First-principles data

r²SCAN predicts that the (10-10) facet of Sr2RhGa6 (P-3m1, No. 164) (15.6 Å film) has a WF of 2.6 eV.